Calculated properties

Formula & Symmetry & Case & Method & Remark & Result \\
\hline
MgZrN$_{2}$ & R$\bar{3}$m & $\mathrm{N_{i}}$ & DFT-HSE06 & further charges may be stable & triple donor level (+3/+2) above E$_{v}$ 0.03 eV; triple donor level (+3/+2) below E$_{c}$ 2.01 eV; double donor level (+2/+1) above E$_{v}$ 0.67 eV; double donor level (+2/+1) below E$_{c}$ 1.37 eV; transition level (+1/−1) above E$_{v}$ 1.26 eV; transition level (+1/−1) below E$_{c}$ 0.78 eV \\
GdVO$_{4}$ & I4$_{1}$/amd & $\mathrm{Vac_{V}}^{0}$, vanadium-rich environment & DFT-r2SCAN & - & E$_{f}$ 13.64 eV \\
ZnScGaO$_{4}$ & P2/m & - & a symmetry test for piezoelectricity & - & maximum thickness-mode coupling k_t² for longitudinal bulk acoustic waves 0.0 %; maximum longitudinal piezoelectric strain coefficient 0.0 pC/N; absolute c-axis piezoelectric strain coefficient d$_{33}$ 0.0 pC/N; maximum longitudinal piezoelectric stress coefficient 0.00 C m⁻²; maximum effective transverse piezoelectric coefficient e$_{31}$,f 0.00 C m⁻²; maximum longitudinal piezoelectric voltage coefficient 0.0 mV m/N \\
MgIrGa$_{4}$ & C2/m & - & DFT-r2SCAN & - & Mg-site V$_{zz}$ -0.57 ×10²¹ V/m²; EFG asymmetry parameter η at the Mg site 0.21; modulus of the magnesium nuclear quadrupole coupling e²Qq/h 2.73 MHz; highest zero-field quadrupole resonance frequency of the Mg nuclei 0.813 MHz \\
Co$_{2}$NiPt & P4/mmm & - & DFT-r2SCAN & - & abs(m$_{spin}$) on Co (SOC) 2.11 Bohr magnetons; abs(m$_{spin}$) on Ni (SOC) 0.85 Bohr magnetons; abs(m$_{spin}$) on Pt (SOC) 0.38 Bohr magnetons; spin contribution to the total magnetic moment with SOC 5.11 μB per formula unit \\
AgAlSnTe4 & I-4 & - & r2SCAN and r2SCAN+rVV10 & - & largest ω$_{LO}$ among the polar modes 324 cm⁻¹ \\
Tl2SeO4 & Pnma & - & DFT-HSE06 & - & calculated minimum direct band gap 4.60 eV; calculated band gap including spin-orbit coupling 4.37 eV; calculated E$_{g}$^dir (with SOC) 4.44 eV \\
Sc$_{4}$TiN$_{4}$ & I4/m & - & DFT-r2SCAN & - & unscreened Drude plasma energy 3.13 eV; minimum unscreened plasma energy over polarizations 2.28 eV; lowest bulk plasmon energy 13.79 eV; solar absorptivity of the opaque material 55 %; light transmittance τ$_{v}$ of a 10 nm layer 61 %; hyperbolic window width 0.00 eV \\